DFT results

PET-OMat-S+D3(BJ) (machine-learned potential) gives half-Heusler ZnLiAs [F-43m, cubic] a mean atomic volume of 17 Å^3/atom.
SevenNet-0 (machine-learned potential) gives NbTiGe4 [F222, orthorhombic] a Voigt–Reuss–Hill shear modulus of 51.20 GPa and a Hill-averaged Young's modulus of 135.7 GPa.
hybrid DFT (HSE06) predicts that HgAg2F4 [P43212, tetragonal] has a theoretical band gap Eg of 1.6 eV.
PET-OMAD-S (machine-learned potential) gives Al2GaAs3 [Imm2, orthorhombic] an orientation-averaged phonon thermal conductivity at 300 K of 35.20 W/mK and an average κL at 300 K (isotopically pure) of 35.53 W/mK.